We ran r²SCAN on Ru5V2HfB2 (P4/mbm) and found that its magnetization M is 0.00 μB/atom. When ScLi2CsI6 (R-3) is calculated with r2SCAN+rVV10, the V_zz(Cs) is -5.66 ×10²¹ V/m², the quadrupole asymmetry parameter for cesium is 0.00, the modulus of the cesium nuclear quadrupole coupling e²Qq/h is 0.470 MHz, the highest Cs NQR frequency is 0.101 MHz, the V_zz(Li) is 0.00 ×10²¹ V/m² and the V_zz(Sc) is -0.122 ×10²¹ V/m². We ran GW (G0W0@r2SCAN) on Zn2Sn2SbP3 (C2) and found that its calculated min. direct gap is 1.07 eV, its renormalisation factor Z at the valence-band maximum is 0.76, its spectral weight of the quasiparticle peak at the CBM is 0.77, its calculated SOC-corrected band gap is 1.02 eV and its calculated direct band gap with SOC is 1.02 eV. When GeOF2 (C2/m) is calculated with r2SCAN+rVV10, the number of electrons in occupied 2p states per F atom is 5.5 and the occupied F 2p band center relative to the valence band maximum is -2.18 eV. We ran r²SCAN on SrP7 (P2_1/c) and found that its bulk modulus K is 42 GPa. When In5AgTe8 (P-42m) (at 300 K) is calculated with r2SCAN+rVV10, the force from third-order IFCs as % of that from second-order IFCs at classical thermal displacements is 21, the percent 4-phonon contribution to τ⁻¹ of heat-carrying phonons is 18 and the tunnelling contribution as a percentage of thermal conductivity is 5. We ran r2SCAN with HSE06 band edges on Ti_{Nb} in NbTaCu6Se8 (F-43m) (remark: further charges may be stable) and found that its unpaired-spin count for q = 0 is 1 and its unpaired-spin count for q = -1 is 0.00. When GeSiAsP (P3m1) (at 600 K) is calculated with r2SCAN+rVV10, the heat-carrier mean free path (median) is 87 nm, the median phonon group velocity (heat-carrying modes) is 2.9 km/s and the median relaxation time of heat-carrying phonons is 30 ps. When Cu5InP (P4/mmm) is calculated with r²SCAN, the bulk modulus K is 128 GPa. When a (11-3) slab of OsLa2NaO6 (P2_1/c) (O termination above 2 O) is calculated with r²SCAN, the vertical relaxation of surface oxygen (negative towards the centre of the slab) is -0.19 Å. When Ga2Pt2TiCa (P-3m1) is calculated with r²SCAN, the CIELAB lightness is 78, the a* (CIELAB colour) is -4, the colour coordinate b* is 0.00 and the CIE 1976 a,b chroma is 4. When Zr2CaBaO6 (P4/mmm) is calculated with r²SCAN, the formation energy relative to the convex hull is 98 meV per atom, the cohesive energy per atom is 6.75 eV per atom and the density is 5.27 g/cm^3. We ran r2SCAN+rVV10 on MgAg2Rb2Br6 (C2/m) and found that its effective mass of electrons is 0.36 m_e. We ran vdW-DF3-opt2 on HfTi3Ge2 (I4mm) and found that its electronic density of states near the Fermi level (within about 0.2 eV) is 0.935 states/eV per atom. When ScBa3B9O18 (P6_3/m) is calculated with r²SCAN, the m_e* (DOS) is 24 m_e, the N_C (300 K) is 3e+21 cm⁻³, the energy distance from the lowest conduction band to the next is 0.00 eV, the hole mass is 5.7 m_e, the hole density-of-states effective mass is 10 m_e and the N_v at 300 K is 8.3e+20 cm⁻³. We ran r2SCAN+rVV10 on PbTi3O7(100) [P2_1/m] covered by InAs(110) [F-43m] and found that its W_sep is 0.36 J/m², its shortest interatomic distance across the interface is 1.81 Å and its interface dipole potential is 0.95 eV.